First-principles data

## AgCu6In (P-6m2), point defect V_{Cu}^× (site 1 of 2), 24-atom cell, from the pure elements
HSE06 results
remark: doubtful: it includes the strain energy of another functional's geometry
E_form: 0.72 eV

## antiperovskite Y3SnC, point defect V_{Y}^×, Y-rich
r2SCAN results
E_form: 1.87 eV

## MgPt2Al (I4/mmm), point defect V_{Pt}^×, 32-atom cell, from the pure elements
HSE06 results
remark: doubtful: it includes the strain energy of another functional's geometry
E_form: 2.44 eV

## Cd2GeSiAs4 (I-4), point defect V_{Ge}^×, Ge-rich
r²SCAN+rVV10 results
remark: ends as As on Ge's site beside a vacancy of As
E_form: 2.10 eV

## ScFe8Al3 (P3m1), neutral Fe vacancy (site 1 of 4), 36-atom cell, from the pure elements
PBEsol results
remark: doubtful
E_form: 1.92 eV

## double perovskite calcium orthotellurate, point defect V_{O}^×, O-rich
r2SCAN results
E_form: 3.93 eV

## ZrMnRh2 (Fm-3m), point defect Rh_{Zr}^×, 32-atom cell, from the pure elements
r2SCAN results
E_form: 2.53 eV

## TiV2Sb (P42/mmc), point defect Vac_{V}^×, 32-atom cell, from the pure elements
PET-OMAD-S (machine-learned potential) results
E_form: 1.87 eV

## Ni4Sn3 (Pm), point defect V_{Ni}^×, Ni-rich
r2SCAN results
E_form: 0.03 eV

## V2MoRu (P4/mmm), neutral vanadium on the Ru site, 32-atom cell, from the pure elements
PBEsol results
E_form: 0.26 eV

## Ba2Sr3In5Sn (P-6m2), point defect V_{Sr}^× (5-fold site), 33-atom cell, from the pure elements
PET-OMAD-S (machine-learned potential) results
E_form: 1.99 eV

## K2NiF4-type Ba2ZrS4, point defect V_{S}^×, S-rich
r²SCAN+rVV10 results
E_form: 1.52 eV